PbTi0.25Ge0.75O3/NaSbO3 on Ca0.5Pb0.5Zr0.5Ge0.5O3(001) | a dielectric-dependent hybrid + SOC | E<sub>v</sub>(first layer) - E<sub>v</sub>(second layer): 1.74 eV | computed band gap E<sub>g</sub> of the first layer: 2.55 eV | computed band gap E<sub>g</sub> of the second layer: 3.12 eV
junction between PbZr<sub>0.25</sub>Sn<sub>0.75</sub>O<sub>3</sub> and SrHf<sub>0.75</sub>Sn<sub>0.25</sub>O<sub>3</sub>, strained to KTaO<sub>3</sub> (001) | a dielectric-dependent hybrid + SOC | E<sub>v</sub>(first layer) - E<sub>v</sub>(second layer): 1.091 eV | computed band gap E<sub>g</sub> of the first layer: 3.321 eV | computed band gap E<sub>g</sub> of the second layer: 6.822 eV
junction between In<sub>0.1875</sub>Al<sub>0.8125</sub>As<sub>0.3125</sub>P<sub>0.6875</sub> and GaAs, strained to GaAs (001) | HSE06 + SOC | E<sub>v</sub>(first layer) - E<sub>v</sub>(second layer): -0.729 eV | computed band gap E<sub>g</sub> of the first layer: 1.987 eV | computed band gap E<sub>g</sub> of the second layer: 1.304 eV
junction between β-(In<sub>0.125</sub>Ga<sub>0.875</sub>)<sub>2</sub>O<sub>3</sub> and β-Ga<sub>2</sub>O<sub>3</sub>, strained to β-Ga<sub>2</sub>O<sub>3</sub> (001) | a dielectric-dependent hybrid + SOC (remark: this method failed a lab check: barrier for holes) | E<sub>v</sub>(first layer) - E<sub>v</sub>(second layer): 0.0103 eV